Simulation summary

We ran r²SCAN on FeCoB glass (atomic ratio Fe:Co:B = 39:28:33) (remark: a learned potential made the glass) and found that its vibrational entropy S_vib at room temperature is 2.62 k_B per atom and its zero point energy EZP is 57.9 meV per atom.
When chalcopyrite copper gallium telluride (CuGaTe2) (I-42d) is calculated with harmonic phonons in HSE06 (as a correction to r2SCAN's), the HSE06 vibrational entropy S_vib at 298 K is 161.2 J/(mol K), the CV (298 K, harmonic, HSE06) is 96.0 J/(mol K), the first phononic band gap edge ratio ω_top/ω_bottom from HSE06 (1 when there is no gap) is 1.17, the ω_max(Γ) (HSE06, no LO-TO splitting) is 209 cm⁻¹, the largest imaginary phonon frequency (HSE06, given as negative, 0 if none) is 0 cm⁻¹ and the wavenumber of the lowest-lying q = 0 optical phonon at the HSE06 level (negative for an unstable mode) is 58 cm⁻¹.
When SmRh (Pm-3m) is calculated with PBEsol+DMFT, the electronic specific heat coefficient Cel/T is 4.240 mJ/(mol K²).
When amorphous GeSe (atomic ratio Ge:Se = 48:52) is calculated with r2SCAN+rVV10 (remark: a learned potential made the glass), the vibrational entropy S_vib at room temperature is 4.82 k_B per atom and the zero point energy EZP is 26.3 meV per atom.
We ran PBEsol+DMFT on Ca3Co4Ga2 (C2/m) and found that its electronic specific heat coefficient Cel/T is 103.05 mJ/(mol K²).
When NaPu5Cl12 (C2/m) is calculated with r2SCAN+rVV10, the energy above hull (E_hull) is 75 meV per atom, the cohesive energy is 4.28 eV atom⁻¹, the N(EF) is 0.71 per eV per atom, the bare linear specific-heat coefficient γb is 30.1 mJ/(mol K²), the mass per unit volume is 5.90 g/cm3 and the E_form (SOC) is -2.237 eV atom⁻¹.
We ran PET-MAD, anharmonic (SCPH), at 300 K, on a structure that the potential relaxed and DFT didn't on AgInSeS (I2_12_12_1) (temperature: 300) and found that its equilibrium volume at room temperature (SCPH, MLIP) is 26.29 Å³/atom and its SCPH vibrational entropy S_vib at room temperature (MLIP) is 164.8 J/(mol K).
We ran r²SCAN on Hf3Pd4P3 (Pnma) and found that its energy above hull (E_hull) is 26 meV per atom, its cohesive energy is 5.59 eV atom⁻¹, its N(EF) is 0.43 per eV per atom, its bare linear specific-heat coefficient γb is 10.2 mJ/(mol K²), its mass per unit volume is 11.28 g/cm3 and its E_form (SOC) is -1.019 eV atom⁻¹.
We ran r2SCAN+rVV10, harmonic on Ba4Sb2Te (I-42d) and found that its first phonon band gap edge ratio from r2SCAN (upper/lower, 1 when there is no gap) is 1, its DFT-r2SCAN zero point energy is 14.9 meV per atom and its phonon entropy at 298 K calculated with r2SCAN is 351.4 J/(mol K).
We ran r2SCAN+rVV10 on NiZr2Se6 (C2/m) and found that its energy above hull (E_hull) is 144 meV per atom, its cohesive energy is 4.70 eV atom⁻¹, its N(EF) is 0.43 per eV per atom, its bare linear specific-heat coefficient γb is 9.09 mJ/(mol K²) and its mass per unit volume is 5.67 g/cm3.
We ran PBEsol+DMFT on Nb2Sn(001) (I4/mmm) (4.5 Å film) and found that its electronic specific heat coefficient Cel/T is 9.573 mJ/(mol K²).
When ordered InAs0.75P0.25 (Pmm2) is calculated with r2SCAN+rVV10, the lattice vibrational entropy at 50 K is 11.6 J/(mol K), the lattice vibrational entropy at 100 K is 28.6 J/(mol K), the lattice vibrational entropy at 200 K is 55.2 J/(mol K), the lattice vibrational entropy at 298 K is 73.4 J/(mol K), the lattice vibrational entropy at 600 K is 107.0 J/(mol K) and the lattice vibrational entropy at 1000 K is 132.4 J/(mol K).
When MnHfN2 (I4_1/amd) is calculated with r²SCAN, the energy above hull (E_hull) is 6 meV per atom, the cohesive energy is 6.12 eV atom⁻¹, the N(EF) is 0.16 per eV per atom, the bare linear specific-heat coefficient γb is 1.56 mJ/(mol K²), the mass per unit volume is 9.61 g/cm3 and the E_form (SOC) is -1.328 eV atom⁻¹.
We ran PBEsol+DMFT on CoCuSb (F-43m) and found that its electronic specific heat coefficient Cel/T is 12.153 mJ/(mol K²).
We ran PBEsol+DMFT on HfMo4Se10 (P-3m1) and found that its electronic specific heat coefficient Cel/T is 14.85 mJ/(mol K²).
We ran r²SCAN on CaPt(BO3)2 (R-3) and found that its Cv (T = 50 K) is 17 J/(mol K), its Cv (T = 100 K) is 55 J/(mol K), its Cv (T = 200 K) is 115 J/(mol K), its Cv (T = 298 K) is 154 J/(mol K), its Cv (T = 600 K) is 210 J/(mol K) and its Cv (T = 1000 K) is 233 J/(mol K).
When BaVN2 (Cmce) is calculated with r²SCAN, the lattice vibrational entropy at 50 K is 10.0 J/(mol K), the lattice vibrational entropy at 100 K is 30.4 J/(mol K), the lattice vibrational entropy at 200 K is 66.0 J/(mol K), the lattice vibrational entropy at 298 K is 94.4 J/(mol K), the lattice vibrational entropy at 600 K is 154.4 J/(mol K) and the lattice vibrational entropy at 1000 K is 203.2 J/(mol K).
When La3In3Ga (C2/m) is calculated with r²SCAN, the energy above hull (E_hull) is 45 meV per atom, the cohesive energy is 3.78 eV atom⁻¹, the N(EF) is 0.69 per eV per atom, the bare linear specific-heat coefficient γb is 11.41 mJ/(mol K²) and the mass per unit volume is 6.62 g/cm3.
When Y2Cu5Al5 (Pmmm) is calculated with r²SCAN, the energy above hull (E_hull) is 0.0 meV per atom, the cohesive energy is 4.29 eV atom⁻¹, the N(EF) is 0.27 per eV per atom, the bare linear specific-heat coefficient γb is 7.7 mJ/(mol K²) and the mass per unit volume is 5.44 g/cm3.
We ran r²SCAN on Li3CdSi (Cmcm) and found that its energy above hull (E_hull) is 0.0 meV per atom, its cohesive energy is 2.36 eV atom⁻¹, its N(EF) is 0.17 per eV per atom, its bare linear specific-heat coefficient γb is 2.05 mJ/(mol K²) and its mass per unit volume is 3.39 g/cm3.
When Ca2SiSe4 (Ama2) is calculated with r2SCAN+rVV10, the lattice vibrational entropy at 50 K is 35.0 J/(mol K), the lattice vibrational entropy at 100 K is 95.2 J/(mol K), the lattice vibrational entropy at 200 K is 186.9 J/(mol K), the lattice vibrational entropy at 298 K is 249.2 J/(mol K), the lattice vibrational entropy at 600 K is 366.1 J/(mol K) and the lattice vibrational entropy at 1000 K is 453.6 J/(mol K).
When CaPt2GeSi (P4/nmm) is calculated with r²SCAN, the energy above hull (E_hull) is 0.0 meV per atom, the cohesive energy is 5.33 eV atom⁻¹, the N(EF) is 0.42 per eV per atom, the bare linear specific-heat coefficient γb is 4.95 mJ/(mol K²), the mass per unit volume is 9.77 g/cm3 and the E_form (SOC) is -0.914 eV atom⁻¹.
We ran r²SCAN on MnCoAl12 (Amm2) and found that its energy above hull (E_hull) is 27 meV per atom, its cohesive energy is 3.80 eV atom⁻¹, its N(EF) is 0.26 per eV per atom, its bare linear specific-heat coefficient γb is 8.5 mJ/(mol K²) and its mass per unit volume is 3.50 g/cm3.
We ran r²SCAN on NbW3 (Immm) and found that its energy above hull (E_hull) is 11 meV per atom, its cohesive energy is 7.64 eV atom⁻¹, its N(EF) is 0.38 per eV per atom, its bare linear specific-heat coefficient γb is 3.56 mJ/(mol K²), its mass per unit volume is 16.38 g/cm3 and its E_form (SOC) is -0.042 eV atom⁻¹.